DFT results

pyrochlore In₂Ge₂O₇, (211) facet, atoms: as cut / band alignment in G0W0 (on r2SCAN's bands) / surface IP (G0W0) 8.08 eV / surface EA (G0W0) 4.58 eV